Computed values

Crystal; Symmetry; Case; Functional; Remark; Result
Ca2PtSnO6 (calcium platinum tin oxide); P21/c; substitutional nitrogen impurity at the oxygen site (N_O), site 4e at 0.14 0.2 0.45; r2SCAN with HSE06 band edges; -; "zero phonon line (hole capture at charge -1) 1.85 eV; relaxation energy (hole capture at charge -1) 0.56 eV; mean phonon energy (hole capture at charge -1) 54 meV; lower bound on the Huang Rhys factor (hole capture at charge -1) 10.4; classical barrier to nonradiative capture (hole capture at charge -1) 0.75 eV; emission peak if radiative (hole capture at charge -1) 1.29 eV"
stannite Cu2ZnSiS4; -; substitutional iron impurity at the zinc site (Fe_Zn); r2SCAN with HSE06 band edges; further charges may be stable; "zero phonon line (hole capture at charge -1) 2.04 eV; relaxation energy (hole capture at charge -1) 0.11 eV; emission peak if radiative (hole capture at charge -1) 1.92 eV; emission width at 300 K (hole capture at charge -1) 0.18 eV"
Ag2CdSiSe4; I-42m; selenium antisite on the cadmium site (Se_Cd); r2SCAN+rVV10 with HSE06 band edges; further charges may be stable; "zero phonon line (hole capture at charge -1) 0.90 eV; relaxation energy (hole capture at charge -1) 0.42 eV; mean phonon energy (hole capture at charge -1) 8 meV; classical barrier to nonradiative capture (hole capture at charge -1) 0.14 eV; emission peak if radiative (hole capture at charge -1) 0.48 eV; emission width at 300 K (hole capture at charge -1) 0.35 eV"
Cu2CdGeTe2Se2; Fmm2; substitutional antimony impurity at the germanium site (Sb_Ge); r2SCAN+rVV10 with HSE06 band edges; -; "zero phonon line (hole capture at charge 0) 0.45 eV; relaxation energy (hole capture at charge 0) 0.15 eV; mean phonon energy (hole capture at charge 0) 15 meV; lower bound on the Huang Rhys factor (hole capture at charge 0) 10.3; classical barrier to nonradiative capture (hole capture at charge 0) 0.15 eV; emission peak if radiative (hole capture at charge 0) 0.30 eV"
Th2O(PO4)2; Cmce; Cl on O's site, site 4a at 0 0 0; r2SCAN with HSE06 band edges; -; "zero phonon line (hole capture at charge 0) 5.25 eV; relaxation energy (hole capture at charge 0) 1.26 eV; emission peak if radiative (hole capture at charge 0) 3.99 eV; emission width at 300 K (hole capture at charge 0) 0.70 eV"
BaP10 (barium phosphide); Cmc21; substitutional germanium impurity at the phosphorus site (Ge_P), site 4a at 0 0.41 0.22; r2SCAN with HSE06 band edges; -; "zero phonon line (electron capture at charge 0) 1.11 eV; relaxation energy (electron capture at charge 0) 0.34 eV; mean phonon energy (electron capture at charge 0) 24 meV; lower bound on the Huang Rhys factor (electron capture at charge 0) 14.2; classical barrier to nonradiative capture (electron capture at charge 0) 0.44 eV; emission peak if radiative (electron capture at charge 0) 0.77 eV"
cristobalite-type BAsO4; -; hydrogen in an interstitial position (H_i); r2SCAN with HSE06 band edges; -; "zero phonon line (hole capture at charge 0) 4.30 eV; relaxation energy (hole capture at charge 0) 2.19 eV; emission peak if radiative (hole capture at charge 0) 2.11 eV; emission width at 300 K (hole capture at charge 0) 0.95 eV"
calcite-type MgCO3; -; substitutional aluminum impurity at the magnesium site (Al_Mg); r2SCAN with HSE06 band edges; further charges may be stable; "zero phonon line (hole capture at charge 0) 6.34 eV; relaxation energy (hole capture at charge 0) 0.53 eV; mean phonon energy (hole capture at charge 0) 107 meV; lower bound on the Huang Rhys factor (hole capture at charge 0) 4.9; classical barrier to nonradiative capture (hole capture at charge 0) 16.02 eV; emission peak if radiative (hole capture at charge 0) 5.82 eV"